First-principles data

At the rev-vdW-DF2 level, Ge3As2Te6 in #8 shows a computed VBM–CBM gap of 0.35 eV.
At the hybrid DFT (HSE06) level, Ti4SnTe8 in F-43m shows a computed VBM–CBM gap of 0.12 eV.
At the hybrid DFT (HSE06) level, In2AlAs3 in #156 (on the lattice of In2AlP3) shows a computed VBM–CBM gap of 1.65 eV.
At the hybrid DFT (HSE06) level, a random alloy of Lu1.5Gd0.5O3 in Ia-3 shows a computed VBM–CBM gap of 5.26 eV.
According to DFT (r2SCAN), Hf3ZrN3 in #217 has a computed VBM–CBM gap of 0.00 eV.
According to hybrid DFT (HSE06), KLiSe in #129 has a computed VBM–CBM gap of 3.54 eV.
According to hybrid DFT (HSE06), sodium titanium disulfide in #164 (remark: doubtful: a missing or small moment may come from starting with too little spin, or none) has a computed VBM–CBM gap of 0.00 eV.
At the hybrid DFT (HSE06) level, RbHg3Br7 in #12 shows a computed VBM–CBM gap of 2.74 eV.
At the hybrid DFT (HSE06) level, LaPd5As in #123 shows a computed VBM–CBM gap of 0.00 eV.
At the hybrid DFT (HSE06) level, MnPd5 in #38 (+1.5% uniaxial strain along [100], other dimensions held) shows a computed VBM–CBM gap of 0.00 eV.
At the hybrid DFT (HSE06) level, PmTb2HoN4 in #10 (remark: 4f levels left out) shows a computed VBM–CBM gap of 0.74 eV.
According to hybrid DFT (HSE06), YMo2SbO9 in #15 has a computed VBM–CBM gap of 4.17 eV.
At the GW (G0W0 from r²SCAN) level, SrAg2SnS3Se in #1 shows a computed VBM–CBM gap of 1.10 eV.
According to hybrid DFT (HSE06), FrRuF6 in #166 has a computed VBM–CBM gap of 3.91 eV.
At the hybrid DFT (HSE06) level, MgHg6Te7 in #160 (+0.8% uniaxial strain along [0001]) shows a computed VBM–CBM gap of 0.16 eV.
According to GW (G0W0 from HSE06), Sn2SSe3 in #8 has a computed VBM–CBM gap of 3.16 eV.